Within PBEsol, tetragonal CoNi2Pt (P4/mmm) is found to have an electrical resistivity due to phonon scattering at 300 K along the least resistive direction of 2.93 uOhm cm, a mean spin polarisation of the phonon-limited current of 83 %, a magnitude of the average transport spin polarization (electron–phonon scattering only) of 83 % and a maximum current spin polarization in any direction (electron–phonon scattering only) of 83 %. rhombohedral Cs3K2AgSb2 (R-3m) (biaxially strained by -4.5% in the (0001) plane, cell otherwise fixed) was studied in HSE06, where its theoretical min. direct gap equals 2.210 eV, its strain energy per atom equals 23.20 meV per atom and its half-trace of the in-plane stress tensor (compression negative) equals -2.182 GPa. tetragonal Zr2TiAg3 (P4/mmm) was studied in PBEsol+DMFT, where its maximum long-time d-shell magnetic moment in the paramagnetic phase equals 0.607 μ_B, its largest instantaneous d-shell magnetic moment equals 1.758 μ_B and its m*/m_band equals 1.273. tetragonal LaCu4 (I4/mmm) was studied in PBEsol, where its density of states within about 0.2 eV of the Fermi energy equals 0.425 states/eV per atom, its ħω_p (directional average) equals 4.958 eV, its in-plane Drude plasma frequency equals 5.151 eV, its c-axis unscreened plasma energy equals 4.550 eV, its orientationally averaged ρλ figure of merit equals 13.01 10⁻¹⁶ Ω m² and its ρλ perpendicular to the c-axis equals 12.14 10⁻¹⁶ Ω m².